wurtzite ZnS (space group P63mc), -2% uniaxial strain along [0001] by PET-OMat-S (machine-learned potential) -> E(ε) − E(0) 3.211 meV per atom, uniaxial stress (tension positive) -2.469 GPa
Ga4PAs2Sb (space group Pm), -0.5% biaxial strain in the (100) plane by GFN1-xTB (tight binding) -> E(ε) − E(0) 0.466 meV per atom, average in-plane stress (σxx + σyy)/2 (tensile > 0) -0.614 GPa
marcasite-type ruthenium diarsenide (space group #58), -2.25% biaxial strain in (100), no Poisson relaxation by DFT (PBEsol) -> E(ε) − E(0) 22.05 meV per atom, average in-plane stress (σxx + σyy)/2 (tensile > 0) -9.833 GPa
Pb2SeTe (space group R-3m), +1% biaxial strain in the (0001) plane by PET-OMat-S (machine-learned potential) -> E(ε) − E(0) 0.971 meV per atom, average in-plane stress (σxx + σyy)/2 (tensile > 0) 0.499 GPa
TiNI, sheet, +4% uniaxial strain along a shortest lattice vector, other dimensions held by DFT (PBEsol) -> E(ε) − E(0) 15.18 meV per atom, σ2D (uniaxial, tensile positive) 5.343 N/m
BaSr2Sn3O9 (space group P4/mmm), -1.5% biaxial strain in the (001) plane by MACE-MPA-0 (machine-learned potential) -> E(ε) − E(0) 6.236 meV per atom, average in-plane stress (σxx + σyy)/2 (tensile > 0) -4.887 GPa
NaAg2 (space group Fd-3m), +1.5% biaxial strain in the (001) plane, other dimensions held by MACE-MPA-0 (machine-learned potential) -> E(ε) − E(0) 2.650 meV per atom, average in-plane stress (σxx + σyy)/2 (tensile > 0) 1.244 GPa
rhombohedral AlBN₂ (space group #160), +3% biaxial strain in (0001), no Poisson relaxation by DFT (PBEsol) -> E(ε) − E(0) 26.37 meV per atom, average in-plane stress (σxx + σyy)/2 (tensile > 0) 16.30 GPa
CuAu-ordered Ga₂PAs, -1% (001) biaxial strain by PET-OMAD-S (machine-learned potential) -> E(ε) − E(0) 1.481 meV per atom, average in-plane stress (σxx + σyy)/2 (tensile > 0) -1.123 GPa
rock-salt CaSe (space group Fm-3m), +2.4% biaxial strain in the (001) plane, other dimensions held by DFT (LDA) -> E(ε) − E(0) 12.20 meV per atom, average in-plane stress (σxx + σyy)/2 (tensile > 0) 3.093 GPa
monoclinic Ti₃SnO₈ (space group #12), +2.4% biaxial strain in (001), no Poisson relaxation by PET-OMat-S (machine-learned potential) -> E(ε) − E(0) 17.96 meV per atom, average in-plane stress (σxx + σyy)/2 (tensile > 0) 10.24 GPa
trigonal GaBPSb (space group #156), uniaxial strain ∥ [0001]: -4.5%, transverse dimensions constant by DFT (PBEsol) -> E(ε) − E(0) 32.17 meV per atom
trigonal ScAlN₂ (space group #156), -1.2% (0001) biaxial strain by DFT (PBEsol) -> E(ε) − E(0) 2.356 meV per atom, average in-plane stress (σxx + σyy)/2 (tensile > 0) -2.638 GPa
zinc blende beryllium telluride, +1.5% (001) biaxial strain by GFN1-xTB (tight binding) -> E(ε) − E(0) 4.467 meV per atom, average in-plane stress (σxx + σyy)/2 (tensile > 0) 2.185 GPa
orthorhombic TiVMn₂B₂ (space group #42), shear strain of +4.5% between the [010] and [100] directions by SevenNet-l3i5 (machine-learned potential) -> E(ε) − E(0) 10.95 meV per atom, τ 7.748 GPa
tetragonal SrCaTa₂O₆ (space group #121), +3% biaxial strain in (110), no Poisson relaxation by DFT (PBEsol) (remark: doubtful) -> E(ε) − E(0) 31.89 meV per atom